First-principles data

ZrRh4Ga3 (R-3m); r2SCAN; cell volume (hexagonal axes): 349.7 Å³; number of atoms in the cell: 24; volume per atom: 14.57 Å³
TiPt2S2Se4 (P3m1); vdW-DF2; unit-cell volume (9 atoms): 215.6 Å³; volume per atom: 23.96 Å³
monoclinic Ni2CoFe (C2/m); SevenNet-l3i5 (machine-learned potential); volume of the unit cell: 86.75 Å³; number of atoms in the cell: 8
MgCdO2 (R-3m); vdW-DF-cx; volume of the unit cell (hexagonal axes): 137.2 Å³; number of atoms in the cell: 12